DFT results

r2SCAN gives monoclinic Ba7 Ir2 O13 (C2, monoclinic) a unit-cell volume (Z = 2) of 763.4 Å³.
r2SCAN predicts that orthorhombic O4 Sn1 Ti1 (Pmn2_1, orthorhombic) has a unit-cell volume of 134.9 Å³ and a number of formula units Z of 2.
optB88-vdW gives monoclinic Nb1 Se3 (P2_1/m, monoclinic) a unit-cell volume of 533.5 Å³, a number of atoms in the cell of 24 and a volume per atom of 22.23 Å³.
PET-OMat-S (machine-learned potential) predicts that trigonal Ca3 Ni4 Sr1 (P3m1, trigonal) has a unit-cell volume of 204.6 Å³, a number of formula units Z of 1 and a volume per atom of 25.58 Å³.
PBEsol gives orthorhombic As1 C1 Mo3 (Cmcm, orthorhombic) a unit-cell volume of 267.3 Å³, a number of formula units Z of 4 and a volume per atom of 13.37 Å³.
HSE06 gives rhombohedral As6 Pt4 Sr1 (R-3, rhombohedral) a unit-cell volume (hexagonal axes, 33 atoms) of 647.1 Å³.
PET-OMAD-S+D3(BJ) (machine-learned potential) predicts that rhombohedral Cd1 Mg3 S1 Se3 (R3m, rhombohedral) has a unit-cell volume (hexagonal axes) of 597.0 Å³ and a number of formula units Z of 3.
r2SCAN predicts that cubic Ba4 Be4 Si19 (I-43m, cubic) has a unit-cell volume (54 atoms) of 1048 Å³.
AM05 gives monoclinic Bi1 Ga1 O3 (Cm, monoclinic) a unit-cell volume of 130.2 Å³, a number of atoms in the cell of 10 and a volume per atom of 13.02 Å³.
r2SCAN gives tetragonal Ag1 Ga1 Te3 Zn1 (I-42d, tetragonal) a unit-cell volume (48 atoms) of 1438 Å³.
r2SCAN gives trigonal Bi1 Br6 Cs1 Mg1 (P312, trigonal) a unit-cell volume of 366.5 Å³, a number of formula units Z of 1 and a volume per atom of 40.73 Å³.
r²SCAN+rVV10 predicts that Li2Pb2Te3 (R-3m) has a unit-cell volume (hexagonal axes) of 619.9 Å³, a number of atoms in the cell of 21 and a volume per atom of 29.52 Å³.
r2SCAN predicts that rhombohedral Ca1 S8 Zr4 (R-3m, rhombohedral) has a unit-cell volume (hexagonal axes, 39 atoms) of 923.1 Å³.
HSE03 gives SrPdAl3 (Fmm2) a unit-cell volume (20 atoms) of 419.3 Å³ and a volume per atom of 20.97 Å³.
AM05 gives B2 InRh a unit-cell volume (Z = 1) of 32.42 Å³ and a volume per atom of 16.21 Å³.
r2SCAN gives orthorhombic Ba2 O6 Ti1 Zr1 (Amm2, orthorhombic) a unit-cell volume of 281.6 Å³ and a number of formula units Z of 2.
PBE gives gamma-TiCu a unit-cell volume of 57.76 Å³ and a number of atoms in the cell of 4.
vdW-DF3-opt2 predicts that tetragonal Bi1 Ti1 Zr1 (P4/nmm, tetragonal) has a unit-cell volume of 133.4 Å³, a number of formula units Z of 2 and a volume per atom of 22.23 Å³.
PBEsol predicts that hexagonal Al1 C2 Ti3 (P6_3/mmc, hexagonal) has a unit-cell volume (12 atoms) of 149.4 Å³.
r²SCAN+rVV10 predicts that GaSiTe (R-3m) has a unit-cell volume (hexagonal axes) of 479.0 Å³, a number of formula units Z of 6 and a volume per atom of 26.61 Å³.
r2SCAN predicts that HfRu3C (Pm-3m) has a unit-cell volume of 66.89 Å³, a number of formula units Z of 1 and a volume per atom of 13.38 Å³.
PBEsol predicts that Na3P (Fm-3m) has a unit-cell volume of 332.4 Å³ and a number of formula units Z of 4.
PBEsol predicts that monoclinic Ca1 Co1 O8 S2 (C2/m, monoclinic) has a unit-cell volume of 294.0 Å³ and a number of formula units Z of 2.
optPBE-vdW predicts that orthorhombic As1 Be1 P1 Sn1 (I2_12_12_1, orthorhombic) has a unit-cell volume of 347.1 Å³ and a number of atoms in the cell of 16.